formula & space group & method & plasma frequency [eV] & rms Fermi velocity [×10⁵ m/s] & resistivity times mean free path [×10⁻¹⁶ Ω m²] & spin polarisation of current [%] \\
\hline
AgZnMn4Se8 (silver zinc manganese selenide) & F-43m & r²SCAN & 2.25 & 3.86 & 40.2 & 100 \\